DFT results

At the r2SCAN+rVV10 shifted to the HSE06 gap level, Y7CoI12 in R-3 shows a static refractive index n(0) of 2.69, an optical permittivity ε_opt of 7.21, a 589 nm refractive index of 2.16, an optical birefringence (λ → ∞) of 0.224, a 589 nm birefringence of 0.445 and a photon energy hν at the 1 per micron onset of direct absorption of 0.74 eV.